At the r2SCAN+rVV10 level, Na3I2Br (I4/mmm) shows a unit cell volume of 366.4 Å³ and a number of atoms in the cell of 12.

At the DFT (r2SCAN) level, orthorhombic Ba3ZnO4 (Cmm2) shows a unit cell volume (Z = 4) of 597.1 Å³.

According to DFT (r2SCAN), LuYSi2O7 (C2) has a unit cell volume (Z = 2) of 280.9 Å³ and a volume per atom of 12.77 Å³.

According to BEEF-vdW, Zr2Te3SeCl4 (Cm) has a unit cell volume (20 atoms) of 608.8 Å³.